Formula	Space group	System	measured	Functional	Result
SnO₁.₉₅₈Te₀.₀₄₂	No. 136	chemically disordered alloy	-	r2SCAN meta-GGA	cell volume per atom 12.4 Å3/atom
ZnCoF₄	No. 14	-	-	HSE06 hybrid DFT	calculated minimum vertical gap between the valence and conduction bands 4.72 eV
δ-GeS₂	-	-	GeS2 (phase not stated): cohesive energy 3.63 eV per atom (heats of formation), density 3.01 g/cm³	r2SCAN+rVV10	E_above_hull 0.0 meV atom⁻¹; cohesive energy 3.80 eV/atom; density 3.16 g/cm3
Ba3P3O10Cl	Pca21	-	-	GGA-PBE	heat of formation -2.70 eV/atom